Simulation summary

[DFT-PBEsol] cubic dizirconium carbide: cell volume (Z = 16) = 812.5 Å³, volume per atom = 16.93 Å³
[DFT-PBEsol] HfRu2N3 (P-3m1): unit cell volume = 60.01 Å³, number of atoms in the cell = 6